{"compound": "FeCoPt", "space_group": "P-6m2, #187", "method": "PBEsol", "second-order elastic constant C12 [GPa]": 155.7, "second-order elastic constant C13 [GPa]": 123.8, "second-order elastic constant C33 [GPa]": 478.8, "second-order elastic constant C44 [GPa]": 67.40, "largest on-site spin moment [μ_B]": 2.686, "Poisson's ratio (Voigt–Reuss–Hill average)": 0.306}
{"compound": "MnTeF", "space_group": "P3m1, #156", "method": "rVV10", "remark": "not the ground state", "second-order elastic constant C12 [GPa]": 51.72, "second-order elastic constant C13 [GPa]": 20.16, "second-order elastic constant C33 [GPa]": 32.43, "second-order elastic constant C44 [GPa]": 3.74, "largest on-site spin moment [μ_B]": 3.890, "Poisson's ratio (Voigt–Reuss–Hill average)": 0.401}